First-principles data

r2SCAN gives K4CrO10N2 (space group P21/c) a unit cell volume of 1048 Å³ and a number of formula units Z of 4.

r2SCAN+rVV10 gives In4Se3 (space group Pnnm) a cell volume (28 atoms) of 777.8 Å³.

r2SCAN gives Ga5Cu2O2N (space group Cmm2) a volume of the conventional unit cell (20 atoms) of 266.0 Å³.

LDA gives B1 PbS a volume of the unit cell (Z = 4) of 198.8 Å³.

r2SCAN gives SnRu2Sm2 (space group C2/c) a unit-cell volume of 446.2 Å³ and a number of atoms in the cell of 20.

PBEsol gives Be2MgN2 (space group P-3m1) a volume of the conventional unit cell of 37.91 Å³ and a number of formula units Z of 1.

PET-OMat-S (machine-learned potential) predicts that Y4Sb3Se (space group Pmm2) has a unit-cell volume (Z = 1) of 235.0 Å³.

PBEsol predicts that PdCoSi (space group P63/mmc) has a unit cell volume of 72.23 Å³ and a number of atoms in the cell of 6.

LDA gives CTe2 (space group Cmce) a cell volume V (12 atoms) of 331.1 Å³.

PBEsol predicts that CoPt2Cu5 (space group I4/mmm) has a unit cell volume of 195.0 Å³, a number of atoms in the cell of 16 and a volume per atom of 12.19 Å³.

PBE gives tetragonal Ni2BaAs2 (space group I4/mmm) a unit cell volume of 203.5 Å³ and a number of formula units Z of 2.

PET-OMat-S (machine-learned potential) gives ZrSi5C5Sn (space group P3) a cell volume V (Z = 1) of 152.1 Å³ and a volume per atom of 12.67 Å³.

r2SCAN+rVV10 gives cubic BaZrO3 (space group Pm-3m) a volume of the conventional unit cell (5 atoms) of 73.75 Å³.

r2SCAN predicts that Li2IrO4 (space group P2/c) has a unit-cell volume of 148.8 Å³ and a number of formula units Z of 2.

r2SCAN+rVV10 gives NbTeBr3 (space group P-1) a unit cell volume of 624.2 Å³, a number of formula units Z of 4 and a volume per atom of 31.21 Å³.

PBEsol gives Sn2Hg3S2Te3 (space group R3m) a cell volume V (hexagonal axes) of 764.2 Å³, a number of atoms in the cell of 30 and a volume per atom of 25.47 Å³.

r2SCAN predicts that Hf2CdC (space group R3m) has a unit-cell volume (hexagonal axes) of 211.1 Å³ and a number of formula units Z of 3.

vdW-DF-cx gives Fe3Si (space group Fm-3m) a cell volume of 170.7 Å³, a number of atoms in the cell of 16 and a volume per atom of 10.67 Å³.

rev-vdW-DF2 predicts that WSeS (space group C2/m) has a unit cell volume of 471.8 Å³ and a number of formula units Z of 8.

PET-MAD-S 1.6 (machine-learned potential) predicts that Na2Cs2SeTe (space group P4mm) has a cell volume V of 219.9 Å³ and a number of formula units Z of 1.

rSCAN gives TaP (space group R3m) a unit-cell volume (hexagonal axes) of 191.0 Å³ and a number of formula units Z of 6.

PET-OMAD-S (machine-learned potential) gives ordered Zn0.5Hg0.5Se0.5Te0.5 (space group R3m) a unit cell volume (hexagonal axes, 12 atoms) of 339.9 Å³.

r2SCAN gives EuRh2Ge2 (space group I4/mmm) a conventional cell volume (Z = 2) of 183.5 Å³ and a volume per atom of 18.35 Å³.

PET-OMat-S+D3(BJ) (machine-learned potential) predicts that SnGaAlI6 (space group R3) has a unit cell volume (hexagonal axes) of 1070 Å³ and a number of atoms in the cell of 27.

MACE-MPA-0 (machine-learned potential) predicts that CaCu5-type Cu5La has a volume of the unit cell (6 atoms) of 96.98 Å³.

rVV10 gives ordered VSe0.25S1.75 (space group P3m1) a cell volume of 216.9 Å³, a number of atoms in the cell of 12 and a volume per atom of 18.07 Å³.

r2SCAN predicts that CuNiMo (space group P-6m2) has a unit cell volume (Z = 1) of 36.94 Å³ and a volume per atom of 12.31 Å³.

r2SCAN predicts that ordered NaSn0.5Ge0.5F3 (space group R3m) has a cell volume (hexagonal axes, 30 atoms) of 528.9 Å³.

r2SCAN predicts that ThFeCo4 (space group P-6m2) has a cell volume V of 86.64 Å³ and a number of atoms in the cell of 6.

MACE-MPA-0 (machine-learned potential) gives K2CAs2 (space group C2/m) a unit cell volume (Z = 2) of 312.9 Å³.

SCAN+rVV10 predicts that Au3O2 (space group R-3m) has a conventional cell volume (hexagonal axes) of 236.9 Å³ and a number of atoms in the cell of 15.

r2SCAN+rVV10 gives TbLu3Br6 (space group C2/m) a conventional cell volume (Z = 4) of 1177 Å³ and a volume per atom of 29.42 Å³.